| Formula | Symmetry | Functional | Result |
|---|---|---|---|
| tetragonal LaRhSi$_{3}$ | I4mm | SevenNet-0 (machine-learned potential) | unit cell volume (10 atoms) 182.2 Å³ |
| orthorhombic Mg$_{2}$Pb$_{3}$S$_{3}$Se$_{2}$ | Imm2 | MACE-MPA-0 (machine-learned potential) | unit cell volume (Z = 2) 498.4 Å³; volume per atom 24.92 Å³ |